DFT results

ScRhP in P-62m
functional: GGA-PBE
net magnetic moment: 0.00 μB per formula unit

CoNi3Al2 in P2/m
functional: PBEsol+SOC
remark: another spin order may be lower
net magnetic moment: 1.60 μB per formula unit

Ni7Cu3 in R-3m
functional: GGA-PBEsol
remark: the magnetic order is undecided
net magnetic moment: 0.00 μB per formula unit

MoCr3B4 in Imm2
functional: r²SCAN
net magnetic moment: 0.00 μB per formula unit

Mn6B2H in I4/mcm
functional: r²SCAN
net magnetic moment: 0.00 μB per formula unit

AgTmTe2 in P3m1
functional: r2SCAN+rVV10
remark: 4f moments left out
net magnetic moment: 0.00 μB per formula unit

Be15VS16 in R3m
functional: r²SCAN
remark: the magnetic order is undecided
net magnetic moment: 3.00 μB per formula unit

KCdBSe3 in Cc
functional: r2SCAN+rVV10
net magnetic moment: 0.00 μB per formula unit

KMgNdHg in F-43m
functional: MS2
remark: another spin order may be lower
net magnetic moment: 4.42 μB per formula unit

TmMgSn in I4/mmm
functional: r²SCAN
remark: 4f moments left out
net magnetic moment: 0.00 μB per formula unit

LiMg2F5 in Cc
functional: r²SCAN
net magnetic moment: 0.00 μB per formula unit

V4I3Br5 in Cm
functional: rVV10
remark: not the ground state
net magnetic moment: 12.0 μB per formula unit

Rb7NbBi2Sb2 in P21
functional: r2SCAN+rVV10
net magnetic moment: 0.00 μB per formula unit

Co5Ni in P-62m
functional: r²SCAN
net magnetic moment: 9.51 μB per formula unit

Ga3AlN4 in I-42m
functional: r²SCAN
net magnetic moment: 0.00 μB per formula unit

RbSr(CO3)F in P-6m2
functional: optB86b-vdW
net magnetic moment: 0.00 μB per formula unit

SrLaZrTaO4N2 in Pc
functional: HSE
net magnetic moment: 0.00 μB per formula unit

potassium lithium tungstate in Cc
functional: r²SCAN
net magnetic moment: 0.00 μB per formula unit

InFeTa2O8 in Cm
functional: r²SCAN
remark: another spin order may be lower
net magnetic moment: 5.00 μB per formula unit

NaSbO3 in R-3c
functional: r²SCAN
net magnetic moment: 0.00 μB per formula unit

ruthenium tetraoxide in C2/c
functional: optB86b-vdW
net magnetic moment: 0.00 μB per formula unit

In2NbS2 in R3m
functional: r2SCAN+rVV10
net magnetic moment: 0.00 μB per formula unit

VMo3O6 in R3
functional: r2SCAN+U
net magnetic moment: 1.0 μB per formula unit

BSb3N in P321
functional: GGA-PBEsol
net magnetic moment: 0.00 μB per formula unit

CsTi9C6O6 in C2/m
functional: r²SCAN
net magnetic moment: 0.00 μB per formula unit

Ba3Fe10SnO20 in C2/m
functional: r2SCAN+U
net magnetic moment: 0.00 μB per formula unit

Sc3CrO6 in R-3
functional: r2SCAN+U
remark: the magnetic order is undecided
net magnetic moment: 3.0 μB per formula unit

CsK2Cr3Te6 in C2/m
functional: GGA-PBEsol
remark: another spin order may be lower
net magnetic moment: 9.0 μB per formula unit

Y3Ni13B2 in P6/mmm
functional: LDA (VWN)
net magnetic moment: 0.00 μB per formula unit

CaCdSe2 in R-3m
functional: r²SCAN
net magnetic moment: 0.00 μB per formula unit

Ni4Cu5 in I4/mmm
functional: HISS
remark: other calculations of this phase find no net moment
net magnetic moment: 3.77 μB per formula unit

Mg4Sc4CoNi in Cmmm
functional: HSE
remark: another spin order may be lower
net magnetic moment: 1.99 μB per formula unit